{"compound": "Y2Te2S", "space_group": "Immm", "method": "r2SCAN+rVV10", "magnetic moment per atom [μ_B/atom]": 0.00}
{"compound": "ScTiCuAl4Si", "space_group": "Pmm2", "method": "r2SCAN", "magnetic moment per atom [μ_B/atom]": 0.00}